Computed values

[harmonic phonons (r2SCAN+rVV10, with PBEsol+U's Born charges)] cubic perovskite O3RbU: high-to-low edge ratio of the lowest-lying vibrational band gap at the r2SCAN level (1 if no gap opens) = 1.66, ZPVE (r²SCAN) = 45.7 meV atom⁻¹, entropy of lattice vibrations at 298 K at the r2SCAN level = 136.0 J/(mol K), harmonic heat capacity at 298 K by r2SCAN = 108.5 J/(mol K), ω_tilt of the octahedra in r2SCAN (< 0 if imaginary) = 121 cm^-1
[r²SCAN] Ba7Nb4O21Ta2 in R-3m: ΔE_hull = 5 meV atom⁻¹, cohesive energy Ec = 6.62 eV per atom, Fermi-level density of states = 0.14 per eV per atom, bare Sommerfeld coefficient = 10.9 mJ/(mol K²), mass density = 6.98 g/cc, ΔEf with SOC = -3.220 eV per atom